Simulation summary

r2SCAN+rVV10 run on La₃SeS₃ in R-3 finished: unit-cell volume (hexagonal axes, Z = 6) = 1153 Å³, volume per atom = 27.46 Å³
MACE-MPA-0 (machine-learned potential) run on TaCu in Cmcm finished: unit-cell volume (Z = 4) = 120.9 Å³, volume per atom = 15.12 Å³
SevenNet-0 (machine-learned potential) run on Pt₃NiGe₂Si₂ in Pm finished: unit-cell volume (Z = 1) = 122.8 Å³
r2SCANh run on Li₂BeSiO₄ in I-4 finished: unit-cell volume = 139.2 Å³, number of formula units Z = 2
DFT-PBEsol run on chalcopyrite AgAlS2 in I-42d finished: unit-cell volume = 330.8 Å³, number of formula units Z = 4, volume per atom = 20.67 Å³
DFT-HSE06 run on Sr₂NbMoO₆ in I4/m finished: unit-cell volume = 258.2 Å³, number of atoms in the cell = 20, volume per atom = 12.91 Å³
DFT-HSE06 run on scheelite-type NaReO₄ finished: unit-cell volume = 347.5 Å³, number of formula units Z = 4, volume per atom = 14.48 Å³
DFT-r2SCAN run on VZnGa2 in P4/mmm finished: unit-cell volume (Z = 1) = 56.98 Å³
r2SCAN+rVV10 run on TaMoS₄ in Pmmn finished: unit-cell volume (Z = 2) = 226.1 Å³
r2SCAN+rVV10 run on Na₂Ni₂NpTe₄ in C2/m finished: unit-cell volume (18 atoms) = 475.4 Å³, volume per atom = 26.41 Å³
r2SCAN+U+rVV10 run on Cd3VCl8 in R-3m finished: unit-cell volume (hexagonal axes, Z = 3) = 864.7 Å³, volume per atom = 24.02 Å³
SevenNet-l3i5 (machine-learned potential) run on Mo₂Ni₃P in P6₃/mmc finished: unit-cell volume = 145.1 Å³, number of formula units Z = 2
SevenNet-l3i5 (machine-learned potential) run on Y₃Sc₂InN₆ in Cm finished: unit-cell volume = 324.6 Å³, number of atoms in the cell = 24, volume per atom = 13.52 Å³
DFT-r2SCAN run on ScPt in Cmcm finished: unit-cell volume (16 atoms) = 289.8 Å³
EAM (force field) run on PtCoNiCu3 in Cm finished: unit-cell volume (Z = 4) = 279.2 Å³
DFT-r2SCAN run on Heusler Ru2MnSi in Fm-3m finished: unit-cell volume = 203.5 Å³, number of atoms in the cell = 16